Calculated properties

fluorite CdF2 (Fm-3m), +0.8% biaxial strain in the (001) plane by r2SCAN → crystal density 6.271 g/cm^3, average nearest-neighbor distance ⟨dNN⟩ 2.347 Å, min. F–1NN distance 2.347 Å, longest F bond length in the first coordination shell 2.347 Å, strain perpendicular to the (001) plane -0.627 %; vs lab value: unstrained CdF2 (fluorite, Fm-3m): density 6.386 g/cm³ (295 K, X-ray)
hexagonal B6EuNbSc (P6mm) by r2SCAN → crystal density 6.19 g/cm^3, energy of cohesion 6.22 eV/atom, D(EF) 0.47 per eV per atom
hexagonal Ba3CuGe5 (P-62m) by r²SCAN+rVV10 → crystal density 5.84 g/cm^3, energy of cohesion 4.07 eV/atom, D(EF) 0.26 per eV per atom
BaRu3Si2 (P6/mmm) by r2SCAN → crystal density 7.89 g/cm^3, energy above the convex hull of competing phases 166 meV/atom, energy of cohesion 5.47 eV/atom, D(EF) 0.53 per eV per atom
cubic Ga3Ge4Ni3 (Im-3m), no spin by r2SCAN → crystal density 7.55 g/cm^3, energy of cohesion 3.93 eV/atom, D(EF) 0.292 per eV per atom
CaCu3Zn2 (Cmmm) by r2SCAN → crystal density 6.40 g/cm^3, energy above the convex hull of competing phases -1 meV/atom, energy of cohesion 2.99 eV/atom, D(EF) 0.43 per eV per atom
orthorhombic EuO4S (Cmcm) by PBE → crystal density 4.21 g/cm^3, energy above the convex hull of competing phases 37 meV/atom, energy of cohesion 5.02 eV/atom; vs lab value: EuO4S (BaSO4 type, Pnma): density 5.409 g/cm³ (X-ray diffraction)
hexagonal LiNaTe (P-6m2) by r²SCAN+rVV10 → crystal density 3.27 g/cm^3, energy above the convex hull of competing phases 134 meV/atom, energy of cohesion 2.78 eV/atom